{"formula": "ScTlGeI6", "sg": "P312", "xc": "r2SCAN+rVV10", "energy above the convex hull [meV atom⁻¹]": 35, "cohesive energy per atom [eV atom⁻¹]": 3.02, "mass density [g cm⁻³]": 4.98, "ΔEf with SOC [eV atom⁻¹]": -0.840}
{"formula": "SrFeAl4", "sg": "Pmma", "xc": "DFT (r2SCAN)", "partial DOS of Sr 4d states at EF per eV and Sr atom": 0.23, "partial DOS of Fe 3d states at EF per eV and Fe atom": 0.69, "partial DOS of Al 3p states at EF per eV and Al atom": 0.18}
{"formula": "Co(IO3)2 (cobalt iodate)", "sg": "P21", "case": "at a temperature of 600 K", "xc": "DFT (r2SCAN)", "lattice thermal conductivity κL of an individual 100 nm crystallite along the a axis [W m-1 K-1]": 1.4, "lattice thermal conductivity along the b axis within a single 100 nm grain [W m-1 K-1]": 0.76, "c-axis κph within one 100 nm crystallite [W m-1 K-1]": 1.3}
{"formula": "Ir3Si2", "sg": "P-3m1", "case": "-2% biaxial strain parallel to (0001)", "xc": "DFT (PBEsol)", "density of electronic states g(E) within roughly 0.2 eV on either side of the Fermi level [states/eV per atom]": 0.204, "E_strain [meV atom⁻¹]": 12.86, "avg. in-plane stress (+ = tension) [GPa]": -7.091}
{"formula": "C9H6O3W", "sg": "P21/m", "xc": "r2SCAN+rVV10", "average Bader volume of W [Å³]": 15.1, "average Bader volume of H [Å³]": 5.8, "average Bader volume of C [Å³]": 10.9, "average Bader volume of O [Å³]": 18.9}
{"formula": "Ca4Bi2O (001)/Mg2NF (001) heterointerface", "xc": "r2SCAN+rVV10 with HSE06 band edges", "hole barrier from Ca4Bi2O into Mg2NF [eV]": 2.56, "electron barrier from Mg2NF into Ca4Bi2O [eV]": -0.19}
{"formula": "Ti2Cu2La2Ra2O11", "sg": "P4/mmm", "xc": "hybrid DFT (HSE06)", "magnitude of the largest Cu magnetic moment within atomic spheres [μB]": 0.67}
{"formula": "Mg3Bi2 (trimagnesium dibismuthide)", "sg": "R-3c", "xc": "r2SCAN+rVV10", "cell volume per atom [Å^3/atom]": 28.5}
{"formula": "Sn2GeF6", "sg": "P-1", "case": "holes", "xc": "HSE06 + SOC", "Seebeck coefficient α for a doping density of 1e+18/cm³ at 900 K [uV/K]": 735, "Seebeck coefficient α for a doping density of 1e+19/cm³ at 900 K [uV/K]": 536, "Seebeck coefficient α for a doping density of 1e+20/cm³ at 900 K [uV/K]": 338, "Seebeck coefficient α for a doping density of 1e+21/cm³ at 900 K [uV/K]": 140}
{"formula": "NiSeO3", "sg": "C2/m", "xc": "r2SCAN+U+rVV10", "principal component of the electric field gradient at the nickel site [×10²¹ V/m²]": 5.99, "EFG asymmetry parameter η at the Ni site": 0.61, "abs(CQ) for Ni [MHz]": 23.5, "Ni NQR frequency ν_NQR (highest line) [MHz]": 12.4, "principal component of the electric field gradient at the selenium site [×10²¹ V/m²]": -37.3, "EFG asymmetry parameter η at the Se site": 0.03}
{"formula": "GaBaGe2As3", "sg": "Pnma", "xc": "r2SCAN+rVV10", "magnetization M [Bohr magnetons per atom]": 0.00}
{"formula": "AlWV2", "sg": "P4/mmm", "xc": "DFT (r2SCAN)", "magnetization M [Bohr magnetons per atom]": 0.00}
{"formula": "stannite SnCdCu2Te4", "case": "indium substituting for cadmium, sublattice concentration 1/4", "xc": "MACE-MPA-0 (machine-learned potential)", "energy of substitution [eV]": 0.24}
{"formula": "TlNaP2O7", "sg": "P-1", "xc": "DFT (r2SCAN)", "cell volume per atom [Å^3/atom]": 12.6}
{"formula": "ZrO2–Sn3Y interface", "xc": "DFT (r2SCAN)", "remark": "a learned potential made the glass", "vacuum work function of the separated metal slab [eV]": 3.298, "unrelaxed interfacial separation energy per unit area [J m⁻²]": 1.449}
{"formula": "rock-salt sodium iodide", "xc": "r2SCAN+rVV10", "calculated smallest direct gap including spin–orbit coupling (SOC) [eV]": 4.13, "experimental value": "band gap 5.9 eV"}